Computed values

crystal & space group & functional & remark & result \\
\hline
monoclinic In2BiSbS4 & C2/m & DFT (PBEsol) & - & unit cell volume (Z = 2) 385.2 Å³ \\
orthorhombic Cu2CdSnTe4 & Ama2 & DFT (r2SCAN) & - & unit cell volume 967.6 Å³; number of formula units Z 4; volume per atom 30.24 Å³ \\
monoclinic FeMnPtPd2Ni3 & Pm & hybrid DFT (HSE06) & doubtful: the cell isn't fully relaxed & unit cell volume 111.4 Å³; number of atoms in the cell 8 \\
hcp cadmium & - & DFT (PBEsol) & - & unit cell volume 41.74 Å³; number of atoms in the cell 2 \\